r²SCAN gives CrCoIrPdPtZn3 in P4mm a largest atomic moment of 2.82 μB, a magnetisation of 0.29 T, a size of the spin polarisation at Fermi level of 11 % and a lead of parallel spins over the best other order of -50 meV per magnetic atom. r²SCAN gives La2Ir4InSn3 in P-4m2 a states at the Fermi level per eV per atom of its element (Sn 5p) of 0.44. OFR2 predicts that Sr2CaO3 in P-3m1 has an energy of formation of -2.87 eV per atom. r²SCAN gives BaNi3As3 (barium nickel arsenide) in Pm-3n a wavelength (dip in reflectance) of 390 nm and a reflectance (dip in reflectance) of 21 %. GW (G₀W₀@r2SCAN) gives IF5 in Cmc21 a calculated smallest direct gap of 9.104 eV. r²SCAN gives La2CoCuSi4 (lanthanum cobalt copper silicide) in Amm2 a calculated band gap of 0.00 eV. r2SCAN+rVV10 gives Y3MnTe in P21/m a sizes of spin moments (with spin-orbit coupling, Mn) of 3.53 μB. MS-B86bl predicts that Pr2O2Te in I4/mmm has a density of states within about 0.4 eV of the Fermi level of 1.182 states/eV per atom, a spin polarisation near the Fermi level of 99.81 % and a largest spin moment on one atom of 1.886 μB. r²SCAN gives the (10-10) facet of intermetallic Nb2CoAl3 in P63/mmc (t_film = 4.4 Å) a net moment of 0.14 μB per atom. vdW-DF-cx predicts that intermetallic In2Pb in Fm-3m has an energy of formation of 0.17 eV per atom. r²SCAN gives intermetallic YPdZnGa2 in I-4m2 a mean Bader charge (Y) of 1.72 e, a mean Bader charge (Pd) of -0.93 e, a mean Bader charge (Zn) of -0.06 e and a mean Bader charge (Ga) of -0.37 e. Experiment gives unstrained CuGaSe2 (chalcopyrite, I-42d) a band gap of 1.67 eV. WC predicts that chalcopyrite CuGaSe2 in I-42d (uniaxial strain ε = +0.8% along [100]) (remark: doubtful: the gap is so narrow that the bands may be crossed or inverted) has a calculated band gap of 0.08 eV. DFT-LDA gives PtF2Br2 in Cmmm a lowest optical phonon at the zone centre (negative if imaginary) of 97.34 cm⁻¹. rVV10 predicts that PtSnS4 (platinum tin sulfide) in C2/m (remark: doubtful: it relaxed to a cell whose proportions differ from the given one's by over 8%) has a calculated band gap of 1.00 eV. r²SCAN gives intermetallic La31V in P4/mmm a density of 6.10 g/cm³, a cohesive energy of 3.93 eV/atom and a states at Fermi level of 1.19 per eV per atom. r²SCAN predicts that intermetallic Sr2Pd4InSn in P-3m1 has a plasma frequency of 5.57 eV, a rms Fermi velocity of 7.81 ×10⁵ m/s, a resistivity times mean free path of 13.0 ×10⁻¹⁶ Ω m², a lowest plasma frequency of 2.63 eV, a highest plasma frequency of 6.57 eV and a resistivity times mean free path along best axis of 9.70 ×10⁻¹⁶ Ω m². PET-MAD-S 1.6 (machine-learned potential) predicts that Cs2SiCl6 in Fm-3m has a bulk modulus of 12 GPa. HSE06+D3 predicts that TlInCl4Br2 in P1 has a density of 4.253 g/cm³, a mean distance to the nearest neighbour of 2.578 Å, a lattice constant a of 6.681 Å, a lattice constant b of 6.604 Å, a lattice constant c of 6.661 Å and a mean distance from Tl to its 6 nearest neighbours of 2.652 Å. r²SCAN gives RhGa3 in P42/mnm a density of 7.50 g/cm³, an energy above competing phases of 16 meV/atom, a cohesive energy of 3.92 eV/atom and a states at Fermi level of 0.16 per eV per atom. GGA-PBEsol predicts that intermetallic SrAuIn3 in I4mm has a volume of 25.7 Å³ per atom. r²SCAN gives DyMoO4Cl in C2/m a static permittivity of 9.0. As measured, Nd2Te3 (phase not stated) has a formation enthalpy of -190 kcal/mol (298 K). r2SCAN, corrected for spin-orbit coupling gives Nd2Te3 in Pnma an energy of formation of -1.72 eV per atom. r2SCAN+rVV10 predicts that a-Te–O–Li (26.7 at.% Te, 60 at.% O and 13.3 at.% Li) (remark: a learned potential made the glass) has a harmonic heat capacity (100 K) of 0.205 J/(g K), a harmonic heat capacity (150 K) of 0.289 J/(g K), a harmonic heat capacity (200 K) of 0.353 J/(g K), a harmonic heat capacity (250 K) of 0.400 J/(g K), a harmonic heat capacity (300 K) of 0.435 J/(g K) and a harmonic heat capacity (400 K) of 0.479 J/(g K). HISS predicts that CdGa2O4 (cadmium gallium oxide) in Imma has a volume of 11.1 Å³ per atom. r²SCAN predicts that HfCrGe (hafnium chromium germanide) in I4/mmm has a states at Fermi level with spin-orbit coupling of 0.39 per eV per atom. r²SCAN predicts that Pd8Ga2P (palladium gallium phosphide) in C2/m has a states at the Fermi level of 0.30 per eV per atom. r²SCAN gives intermetallic SrCa2 in P4/nmm a states at the Fermi level of 1.13 per eV per atom. r²SCAN gives Mg4SnGe in R-3m a mean phonon frequency (Mg) of 207 cm-1, a mean phonon frequency (Sn) of 113 cm-1 and a mean phonon frequency (Ge) of 136 cm-1. r²SCAN gives intermetallic V3Fe in Fm-3m a site moments (Fe) of 1.73 μB. r²SCAN gives SrNi6As2 in P4/mmm a quadrupole coupling size (As) of 40.8 MHz and a highest NQR line (As) of 20.4 MHz. r2SCAN+U predicts that CoTiNbO6 in P42nm has a field gradient Vzz (Co) of -2.78 ×10²¹ V/m², a field gradient's asymmetry (Co) of 0.76, a quadrupole coupling size (Co) of 28.2 MHz, a highest NQR line (Co) of 5.67 MHz, a field gradient Vzz (Ti) of 1.89 ×10²¹ V/m² and a field gradient's asymmetry (Ti) of 0.93. r²SCAN gives NaSnBrF2 in P21/m a mean Bader charge (Na) of 0.90 e, a mean Bader charge (Sn) of 1.49 e, a mean Bader charge (Br) of -0.75 e and a mean Bader charge (F) of -0.82 e.